First-principles data

Compound & Symmetry & Theory & Result \\
\hline
Cs3PdH3 & P4/mmm & r2SCAN & unit cell volume 202.2 Å³; number of atoms in the cell 7; volume per atom 28.88 Å³ \\
Hf2N2Te & Immm & r2SCAN & unit cell volume 189.9 Å³; number of atoms in the cell 10 \\
ilmenite-type LN & R-3 & r2SCAN & conventional cell volume (hexagonal axes, 30 atoms) 332.3 Å³ \\
LaSiTe3 & R-3 & r2SCAN+rVV10 & unit cell volume (hexagonal axes) 1079 Å³; number of formula units Z 6 \\
Rb2MgHgI6 & P1 & r2SCAN+rVV10 & unit cell volume (10 atoms) 411.0 Å³ \\
BeAg2SnTe3S & P1 & LDA & unit-cell volume 207.3 Å³; number of atoms in the cell 8 \\
Cd5SeTe4 & I-4 & Stillinger-Weber (force field) & volume of the conventional unit cell 652.7 Å³; number of atoms in the cell 20 \\
CsRb2Al3Si14 & R-3 & LAK & volume of the conventional unit cell (hexagonal axes) 2687 Å³; number of formula units Z 6 \\